Computed values

formula, system, functional, remark, result
Al1 N1, "Ag substitutional on Al, in the growth that favours it most", r2SCAN with HSE06 band edges, -, E_form (EF at midgap) 5.28 eV
Rh₂Ge on CdZnTe₂ (001), -, r2SCAN with HSE06 band edges, this method failed a lab check: a barrier's change between two contacts on one III–V crystal; this method failed a lab check: a barrier's change between two nitrides or other such compounds on Si or Ge, φBn 0.95 eV; φBp 0.53 eV